1. Na<sub>2</sub>Ga<sub>2</sub>GeSe<sub>6</sub> (space group Fdd2): r2SCAN+rVV10 (remark: without LO-TO splitting) highest Γ-point phonon frequency 298 cm⁻¹
2. Mg<sub>3</sub>Y<sub>6</sub>Cu<sub>2</sub>Ni (space group Cmmm), +1% (010) biaxial strain: r²SCAN (remark: without LO-TO splitting) highest Γ-point phonon frequency 218 cm⁻¹
3. ZnMnF<sub>6</sub> (space group P312): PBEsol (remark: without LO-TO splitting) highest Γ-point phonon frequency 606 cm⁻¹
4. Ca<sub>3</sub>NAs (space group P6<sub>3</sub>/mmc): HSE06 (remark: without LO-TO splitting) highest Γ-point phonon frequency 641 cm⁻¹
5. Ag<sub>2</sub>ZnPbS<sub>4</sub> (space group I-4): PET-OMat-S (machine-learned potential) (remark: without LO-TO splitting) highest Γ-point phonon frequency 276 cm⁻¹
6. BaTiTa<sub>2</sub>O<sub>8</sub> (space group P-3m1), keeping the BaTiV<sub>2</sub>O<sub>8</sub> lattice: PET-OMAD-S (machine-learned potential) (remark: without LO-TO splitting) highest Γ-point phonon frequency 1059 cm⁻¹
7. V7Ni (space group I4/mmm): MACE-MPA-0 (machine-learned potential) (remark: without LO-TO splitting) highest Γ-point phonon frequency 263 cm⁻¹
8. L10 NiFe (space group P4/mmm): LDA (remark: without LO-TO splitting) highest Γ-point phonon frequency 300 cm⁻¹